- LaLuAg2Cu2Zn6 (Imm2), +0.8% biaxial strain in the (010) plane: DFT-r2SCAN longest Lu bond length in the first coordination shell 3.021 angstrom, perpendicular strain ε_⊥ along the (010) normal -0.636 %